formula	space group	theory	volume [Å³ per atom]
Ga6Pt7Mg4	Im-3m, no. 229	DFT (r2SCAN)	16